First-principles data

C20H20S2 [P-1] by r2SCAN+rVV10 => first-neighbor distance r(C–H) 1.08 Å, C–C nearest-neighbor distance 1.38 Å, first-neighbor distance r(C–S) 1.73 Å
amorphous La35Al33Hf32 oxide by r2SCAN+rVV10 (remark: a learned potential made the glass; this method failed its lab check; its conductivities tend to be low) => vibrational thermal conductivity at 600 K in the Allen–Feldman model 0.891 W/m-K
Rb3AuH4 [Pmmn] by r²SCAN => first-neighbor distance r(Au–H) 1.70 Å, first-neighbor distance r(Rb–H) 2.89 Å
Ti2Si (332) surface [I4/mcm] by r²SCAN => E_vac − E_F 4.2 eV
La2Cu2O2TeSe [P4mm], electrons by r2SCAN+SOC => maximum S²σ/τ at 300 K 6.0 ×10¹⁰ W/(m K² s), maximum S²σ/τ at 600 K 22 ×10¹⁰ W/(m K² s), maximum S²σ/τ at 900 K 39 ×10¹⁰ W/(m K² s)
Hg2CdZnS4 [I-42m], N on S's site by r2SCAN with HSE06 band edges (remark: further charges may be stable) => no. of unpaired electrons for defect charge +3 2, no. of unpaired electrons for defect charge +2 1, no. of unpaired electrons for defect charge -1 0.00
W2VS4Se2 [P3m1], spins ferromagnetic by SCAN+rVV10 (remark: doubtful: it includes the strain energy of another functional's geometry) => heat of formation -0.8 eV/atom
Na5MnO4 [Pmn21], (100) surface, ending in NaMnO2 over Na, from the bulk band edges by r2SCAN+U => surface electron affinity (EA) 2.0 eV
FeCo2AlC [P4/mmm], +1% biaxial strain in the (100) plane by HSE06 (remark: doubtful: the reference from which the result counts may be unsound) => wavenumber of the lowest-lying optical phonon at the Brillouin zone centre (negative if imaginary) -57.93 cm⁻¹
ScTa2Ir9 [P4/mmm] by r²SCAN => wavelength at the reflectance minimum 690 nm, reflectivity at the bottom of the spectral dip 48 %
Cd2(NH3)F4 [R-3m] by r2SCAN+rVV10 => heat of formation -1.6 eV/atom
Mg2GaPN4 [Pmn2_1] by r2SCAN+rVV10 => heat of formation -1.0 eV/atom
Sr2AuAl [R3m], on the lattice of Sr2RhAl by vdW-DF-cx => density of states N(E) averaged over approximately E_F ± 0.2 eV 0.955 states/eV per atom, mean Fermi velocity ⟨v_F⟩ 3.554 10⁵ m/s
Ti6CrIr5 [Cmmm] by PET-OMat-S (machine-learned potential) => cell volume per atom 15 Å^3/atom
La3CuSiS7 [P63], Zr on La's site, in the growth that favours it most by r2SCAN with HSE06 band edges (remark: further charges may be stable) => defect formation energy at mid-gap 0.72 eV
CuBe2GaSe4 [I-42m], at 300 K by r²SCAN => phonon frequency at 50% of cumulative κ_lat (grain size 100 nm) 70 cm⁻¹, phonon frequency at 90% of cumulative κ_lat (grain size 100 nm) 157 cm⁻¹
BiFe2SnO6 [P1], 119Sn Mössbauer effect by r²SCAN => chemical isomer shift of tin relative to SnO2 or CaSnO3 0.32 mm/s, Sn quadrupole splitting -0.24 mm/s, zz component of the Sn electric-field-gradient tensor in its principal axis system 2.92 ×10²¹ V/m², EFG asymmetry parameter η at the Sn site 0.17
Ti2VMo3 [Cmmm] by r²SCAN => Im ε_inter at ħω = 0.5 eV 102, Im ε_inter at ħω = 0.75 eV 41, Im ε_inter at ħω = 1 eV 25, Im ε_inter at ħω = 1.25 eV 25, Im ε_inter at ħω = 1.5 eV 20, Im ε_inter at ħω = 2 eV 23
Ba8SrSb6 [R-3] by r2SCAN and r2SCAN+rVV10 => static k value 17
Ta3V2C5, (100) thin film, about 9 Å thick ({211} on the underlying cubic axes), with Nb for the outermost Ta by PBEsol => computed band gap E_g 0.0 eV
Y8SbP3Te4 [R-3m] by r2SCAN+rVV10 => orbital-resolved DOS at E_F for Y 4d (eV⁻¹ per Y atom) 0.58, orbital-resolved DOS at E_F for Sb 5s (eV⁻¹ per Sb atom) 0.003, orbital-resolved DOS at E_F for Sb 5p (eV⁻¹ per Sb atom) 0.083, orbital-resolved DOS at E_F for P 3p (eV⁻¹ per P atom) 0.051, orbital-resolved DOS at E_F for Te 5s (eV⁻¹ per Te atom) 0.003, orbital-resolved DOS at E_F for Te 5p (eV⁻¹ per Te atom) 0.080
La2Pt4SbAs3 [P-4m2] by HSE06 => computed band gap E_g 0.0 eV
SnTe3O8 [Ia-3] by HSEsol => computed lowest direct bandgap 4.85 eV, mass density 6.08 g/cc, energy above the convex hull of competing phases -14 meV atom⁻¹ [expt.: density = 6.04 g/cm³ (cubic, calculated from lattice parameter, X-ray density)]
Ba2RhC2 [P-3m1] by r²SCAN => zz component of the C electric-field-gradient tensor in its principal axis system -4.42 ×10²¹ V/m², EFG asymmetry parameter η at the C site 0.00